Calculated properties

Compound & Symmetry & Theory & Result \\
\hline
Y2Ni17 & P63/mmc & r2SCAN & cell volume 465.5 Å³; number of formula units Z 2; volume per atom 12.25 Å³ \\
CdZnSiGeAs4 & I-4 & HSE06 & unit-cell volume 374.1 Å³; number of atoms in the cell 16 \\
GdFe6Ga6 & Immm & r2SCAN & unit cell volume 371.8 Å³; number of formula units Z 2; volume per atom 14.30 Å³ \\
KAlS$_{2}$ (potassium aluminum sulfide) & C2, no. 5 & PBEsol & cell volume V 475.8 Å³; number of atoms in the cell 16 \\
half-Heusler HfIrSb & - & r2SCAN & unit cell volume 249.2 Å³; number of formula units Z 4 \\
Na2Co5O10 & C2/m & r2SCAN+U+rVV10 & unit cell volume 329.1 Å³; number of atoms in the cell 34 \\
Sc-Ru-Al compound Sc$_{2}$RuAl & Fm-3m, no. 225 & MS2 & unit cell volume 282.5 Å³; number of formula units Z 4 \\
Ag-Al compound Ag$_{3}$Al$_{4}$ & R-3m, no. 166 & r2SCAN & volume of the unit cell (hexagonal axes, 21 atoms) 345.3 Å³ \\
C$_{3}$Cu$_{2}$Se$_{2}$ & P2$_{1}$/m, no. 11 & r2SCAN & unit-cell volume 471.5 Å³; number of formula units Z 4 \\
TaWN & P4/nmm & PET-OMat-S (machine-learned potential) & unit-cell volume (Z = 2) 75.96 Å³; volume per atom 12.66 Å³ \\
Ag$_{4}$NpO$_{5}$ (silver neptunium oxide) & I4/m, no. 87 & PBEsol+U & volume of the conventional unit cell (Z = 2) 283.8 Å³ \\
Al$_{2}$PSb & I-42d, no. 122 & PET-OMat-S+D3(BJ) (machine-learned potential) & volume of the unit cell (32 atoms) 815.6 Å³; volume per atom 25.49 Å³ \\
Ni-Zn-Ga compound NiZnGa & P4$_{2}$/mmc, no. 131 & r2SCAN+rVV10 & volume of the conventional unit cell 87.42 Å³; number of atoms in the cell 6 \\
dolomite-type B$_{2}$BaO$_{6}$Ti & R-3, no. 148 & r2SCAN & volume of the unit cell (hexagonal axes) 361.0 Å³; number of formula units Z 3 \\
InNbO$_{4}$ (indium niobium oxide) & P-4m2, no. 115 & PBEsol & cell volume V 66.65 Å³; number of atoms in the cell 6 \\
La-Ni-Ga compound La$_{2}$NiGa$_{3}$ & Pmm2, no. 25 & PBEsol & unit cell volume (Z = 1) 129.5 Å³ \\
HgBe$_{3}$Te$_{4}$ (mercury beryllium telluride) & I-42m, no. 121 & HSE06 & volume of the conventional unit cell 401.3 Å³; number of formula units Z 2 \\
W$_{3}$VSi$_{8}$ (tungsten vanadium silicide) & P2/m, no. 10 & r2SCAN & conventional cell volume (Z = 1) 158.7 Å³; volume per atom 13.23 Å³ \\
BaFe$_{2}$O$_{8}$P$_{2}$ & R-3, no. 148 & r2SCAN+U & conventional cell volume (hexagonal axes) 484.4 Å³; number of atoms in the cell 39; volume per atom 12.42 Å³ \\
Zr$_{3}$N$_{2}$ (zirconium nitride) & R-3c, no. 167 & PBEsol & unit cell volume (hexagonal axes, Z = 6) 423.6 Å³ \\
InGa$_{2}$Al$_{2}$Sb$_{5}$ (indium gallium aluminum antimonide) & Cm, no. 8 & PBEsol & unit cell volume (20 atoms) 598.5 Å³; volume per atom 29.92 Å³ \\
FSeTe & P-1, no. 2 & rVV10 & conventional cell volume (Z = 2) 136.9 Å³ \\
GeNi$_{4}$Si$_{3}$ & Pm, no. 6 & SevenNet-l3i5 (machine-learned potential) & volume of the unit cell 100.1 Å³; number of formula units Z 1 \\
CSi$_{5}$ & Cm, no. 8 & HSE06 & volume of the conventional unit cell 199.9 Å³; number of atoms in the cell 12; volume per atom 16.66 Å³ \\